First-principles data

[DFT-r2SCAN] BaPdGa2Ge (I4mm, No. 107): unit-cell volume (10 atoms) = 218.4 Å³, volume per atom = 21.84 Å³
[DFT-PBEsol] GeSiP2O (Cc, No. 9): unit-cell volume = 371.8 Å³, number of formula units Z = 4, volume per atom = 18.59 Å³
[DFT-HSE06] Lu2BiOF7 (P1): unit-cell volume (11 atoms) = 147.5 Å³
[PET-OMat-S (machine-learned potential)] CoMo (Pm-3m, No. 221) (remark: not the ground state): unit-cell volume = 26.91 Å³, number of formula units Z = 1
[PBE+D3(BJ)] Al2PAs (R3m, No. 160): unit-cell volume (hexagonal axes) = 258.6 Å³, number of formula units Z = 3
[DFT-r2SCAN] ordered Ge0.5Si0.5O2 (Imm2, No. 44): unit-cell volume (24 atoms) = 450.1 Å³
[DFT-PBEsol] MoAl (P4/nmm, No. 129): unit-cell volume (4 atoms) = 60.20 Å³
[r2SCAN+rVV10] Mg2ZnS3 (C2/m, No. 12): unit-cell volume (Z = 4) = 408.2 Å³, volume per atom = 17.01 Å³
[DFT-PBEsol] 4H-Au (P63/mmc): unit-cell volume = 67.97 Å³, number of atoms in the cell = 4
[MACE-MPA-0 (machine-learned potential)] MgLa3 (Pm-3m, No. 221): unit-cell volume (4 atoms) = 136.0 Å³
[DFT-PBEsol] BP (P4_2/mnm, No. 136): unit-cell volume (Z = 4) = 97.63 Å³
[DFT-PBEsol] SnGe2S5 (P4_12_12, No. 92): unit-cell volume = 1560 Å³, number of formula units Z = 8, volume per atom = 24.37 Å³
[DFT-r2SCAN] Pt (Fm-3m): unit-cell volume = 61.29 Å³, number of atoms in the cell = 4
[r2SCAN+SOC] Ca2ZnGa3Al4 (P-4m2): unit-cell volume (Z = 1) = 197.3 Å³, volume per atom = 19.73 Å³
[DFT-r2SCAN] MgIn2Ga (Amm2, No. 38): unit-cell volume (16 atoms) = 380.2 Å³
[r2SCAN+U] SrLaMnFeO6 (R3, No. 146): unit-cell volume (hexagonal axes) = 347.7 Å³, number of atoms in the cell = 30
[CHGNet 0.3.0 (machine-learned potential)] wurtzite GaN (P63mc): unit-cell volume (4 atoms) = 46.70 Å³
[DFT-r2SCAN] Zr6AlC (R-3, No. 148): unit-cell volume (hexagonal axes) = 491.0 Å³, number of atoms in the cell = 24
[DFT-r2SCAN] NbCuSi (P4/nmm, No. 129): unit-cell volume = 83.46 Å³, number of atoms in the cell = 6, volume per atom = 13.91 Å³
[DFT-r2SCAN] Ga7AlP8 (F-43m): unit-cell volume = 1297 Å³, number of atoms in the cell = 64, volume per atom = 20.27 Å³
[DFT-r2SCAN] Sr2CaCu3O6 (C2/m): unit-cell volume (24 atoms) = 303.9 Å³, volume per atom = 12.66 Å³
[DFT-r2SCAN] Ba2BeN2 (I4/mmm, No. 139): unit-cell volume (10 atoms) = 204.2 Å³
[DFT-r2SCAN] ThRh3Ag2 (P-3m1, No. 164): unit-cell volume (Z = 4) = 416.6 Å³
[r2SCAN+rVV10] Pb5O4 (Pbcm, No. 57): unit-cell volume (72 atoms) = 1524 Å³, volume per atom = 21.16 Å³